{"compound": "cubic CsPbCl3", "space_group": "Pm-3m", "method": "rev-vdW-DF2", "unit cell volume [Å³]": 180.9, "number of atoms in the cell": 5}
{"compound": "Lu2CrSbO7", "space_group": "C2/c", "method": "r2SCAN+U", "unit cell volume (Z = 12) [Å³]": 1544}
{"compound": "Ca3As2", "space_group": "R-3c", "method": "r2SCAN+rVV10", "unit cell volume (hexagonal axes) [Å³]": 922.2, "number of atoms in the cell": 30}
{"compound": "Sr2Pd2FeRuGe4", "space_group": "C222", "method": "SevenNet-l3i5 (machine-learned potential)", "unit cell volume (20 atoms) [Å³]": 392.0}
{"compound": "LiAlPI", "space_group": "R3m", "method": "PET-OMAD-S (machine-learned potential)", "unit cell volume (hexagonal axes) [Å³]": 304.2, "number of atoms in the cell": 12}
{"compound": "Li-Ti-Ir-Sn compound LiTiIrSn", "space_group": "F-43m", "method": "DFT-r2SCAN", "unit cell volume (Z = 4) [Å³]": 247.0}
{"compound": "V-W-Cr compound V3W6Cr2", "space_group": "C2/m", "method": "DFT-r2SCAN", "unit cell volume (22 atoms) [Å³]": 322.1}
{"compound": "Ni-Zn compound Ni5Zn3", "space_group": "Cmmm", "method": "DFT-r2SCAN", "unit cell volume (16 atoms) [Å³]": 180.5, "volume per atom [Å³]": 11.28}